Q: What does DFT (PBEsol) give for monoclinic iron silicide FeSi in No. 14 ([100] axis strained uniaxially by +0.8%)?
A: The density of states within about 0.2 eV of the Fermi level is 0.922 states/eV per atom, the spin polarisation near the Fermi level is -23.29 %, the largest spin moment on one atom is 0.799 μB, the energy relative to the unstrained cell is 0.832 meV/atom and the uniaxial stress, positive in tension is 2.895 GPa.